Calculated properties

## BaSrZrNbO6 (P3)
r2SCAN meta-GGA results
cell volume: 417.3 Å³
number of atoms in the cell: 30

## hexagonal Pt$_3$Au intermetallic (No. 187)
DFT (PBEsol) results
cell volume (4 atoms): 62.13 Å³

## tetragonal Mg$_4$In$_4$Sn intermetallic (No. 139)
DFT (PBEsol) results
cell volume (18 atoms): 418.0 Å³

## La2CuAgGe2 (P-6m2)
DFT (PBEsol) results
cell volume (6 atoms): 133.7 Å³
volume per atom: 22.29 Å³

## triclinic C$_{12}$H$_{12}$N$_6$O$_4$ (No. 2)
r2SCAN+rVV10 results
cell volume (Z = 1): 326.4 Å³

## rhombohedral silver gold sulfide (Ag$_3$AuS$_2$) (No. 166)
r2SCAN+rVV10 results
cell volume (hexagonal axes, Z = 3): 412.6 Å³

## 1T-VSeS (No. 156)
r2SCAN+rVV10 results
cell volume (3 atoms): 55.59 Å³
volume per atom: 18.53 Å³

## NdZnIn3 (I4mm)
PET-OMat-S (machine-learned potential) results
cell volume: 250.7 Å³
number of atoms in the cell: 10

## orthorhombic SnPb$_2$TeO$_4$Br$_2$ (No. 38)
PET-OMat-S (machine-learned potential) results
cell volume: 421.2 Å³
number of formula units Z: 2

## tetragonal barium zirconium tantalum oxide (Ba$_2$ZrTaO$_6$) (No. 123)
AM05 results
cell volume: 141.0 Å³
number of atoms in the cell: 10
volume per atom: 14.10 Å³

## monoclinic Sn$_3$Zn$_3$Te$_5$Se (No. 8)
DFT-LDA results
cell volume: 721.6 Å³
number of formula units Z: 2

## monoclinic Y$_2$O$_3$ (yttria) (No. 11)
r2SCAN meta-GGA results
cell volume: 274.1 Å³
number of atoms in the cell: 20

## antifluorite Rb2Se (Fm-3m)
r2SCAN meta-GGA results
cell volume: 522.1 Å³
number of formula units Z: 4
volume per atom: 43.51 Å³

## CsCl-type YCu
r2SCAN meta-GGA results
cell volume (2 atoms): 41.54 Å³

## trigonal copper cobalt oxide (CuCo$_2$O$_3$) (No. 156)
r2SCAN+U results
cell volume: 126.7 Å³
number of atoms in the cell: 12
volume per atom: 10.56 Å³

## ThRuGe2 (P21/m)
r2SCAN meta-GGA results
cell volume (Z = 2): 160.2 Å³

## tetragonal strontium yttrium nickel oxide (SrYNi$_2$O$_5$) (No. 123)
PBE+U results
cell volume: 111.5 Å³
number of formula units Z: 1

## trigonal yttrium scandium gallium oxide (YScGa$_2$O$_6$) (No. 147)
DFT (PBEsol) results
cell volume: 345.1 Å³
number of formula units Z: 3
volume per atom: 11.50 Å³

## rhombohedral Mg$_3$HgSe$_2$Te$_2$ (No. 160)
HSE06 hybrid DFT results
cell volume (hexagonal axes, 24 atoms): 728.9 Å³
volume per atom: 30.37 Å³

## BaCu2O2 (C222)
DFT (PBEsol) results
cell volume (Z = 2): 190.5 Å³

## HgZnSn2P4 (I-4)
r2SCAN meta-GGA results
cell volume: 383.5 Å³
number of formula units Z: 2

## monoclinic MgGeO$_3$ (magnesium metagermanate) (No. 11)
r2SCAN meta-GGA results
cell volume (Z = 4): 240.0 Å³

## monoclinic V$_9$Ir intermetallic (No. 12)
SevenNet-0 (machine-learned potential) results
cell volume (20 atoms): 268.9 Å³
volume per atom: 13.44 Å³

## trigonal Cs$_3$Rb$_3$Bi$_2$ intermetallic (No. 156)
DFT (PBEsol) results
cell volume: 420.7 Å³
number of formula units Z: 1

## CrMoSi3C5 (R3m)
HSE12s results
cell volume (hexagonal axes, 30 atoms): 329.3 Å³

## LiU2PuS4 (P2/m)
r2SCAN meta-GGA results
cell volume (Z = 1): 174.1 Å³
volume per atom: 21.76 Å³

## monoclinic Sn$_2$GeSTe$_2$ (No. 8)
SOGGA results
cell volume (12 atoms): 314.5 Å³
volume per atom: 26.21 Å³

## monoclinic Cd$_8$Si$_8$Sb$_{15}$Te (No. 5)
HSEsol results
cell volume: 1884 Å³
number of atoms in the cell: 64

## L21 MnAu$_2$Al
DFT-LDA results
cell volume (16 atoms): 243.4 Å³

## trigonal titanium tin tantalum sulfide (TiSnTaS$_6$) (No. 156)
rVV10 results
cell volume (9 atoms): 189.5 Å³

## trigonal Pb$_4$Hg$_2$Se$_5$Te (No. 164)
DFT (PBEsol) results
cell volume: 325.8 Å³
number of formula units Z: 1

## NaAgCaPbCl6 (R3)
PET-OMat-S (machine-learned potential) results
cell volume (hexagonal axes): 843.9 Å³
number of atoms in the cell: 30
volume per atom: 28.13 Å³